At the r2SCAN level, FeSc3 in Cmcm shows an E_hull of 80 meV atom⁻¹, a cohesive energy per atom of 4.17 eV atom⁻¹, a DOS at EF of 0.74 per eV per atom, a bare linear specific-heat coefficient γb of 6.96 mJ/(mol K²) and a calculated density of 3.81 g/cm³.